Compound	Symmetry	Case	Theory	Remark	Result
MgMoO4	I4_1/amd	positive charge carriers (holes)	HSE06+SOC	-	Seebeck coefficient at 300 K (doping 1e+18 per cm³) 780 μV/K; Seebeck coefficient at 300 K (doping 1e+19 per cm³) 582 μV/K; Seebeck coefficient at 300 K (doping 1e+20 per cm³) 387 μV/K; Seebeck coefficient at 300 K (doping 1e+21 per cm³) 206 μV/K
Mg5Se4S	Immm	N on S's site, in the growth that favours it most	r²SCAN with HSE06 band edges	further charges may be stable	formation energy with Fermi level in mid gap 1.13 eV
BiCu2VO6	P-1	-	r²SCAN	-	bulk modulus 94 GPa
Nb4MoSn2Si	I4/mcm	-	r²SCAN	-	mean interband ε2 from 800 to 2500 nm 44
Cs3PaCl8	I-42m	-	r²SCAN+rVV10	-	energy above hull 58 meV/atom; cohesive energy 3.91 eV/atom; density 3.66 g/cm³; formation energy with spin-orbit coupling -2.275 eV/atom
Fr2NaBiBr6	Fm-3m	-	HSE06	-	calculated least direct gap 4.09 eV; calculated band gap with spin-orbit coupling 3.10 eV; calculated least direct gap with spin-orbit coupling 3.39 eV
BeAl2SiN4	I-42m	substitutional B on the Si site (B_{Si}), in the growth that favours it most	r²SCAN with HSE06 band edges	further charges may be stable	formation energy with Fermi level in mid gap 2.63 eV
BaZrO3	Imma	-	r²SCAN	-	mean phonon frequency (Ba) 96 cm-1; mean phonon frequency (Zr) 232 cm-1; mean phonon frequency (O) 356 cm-1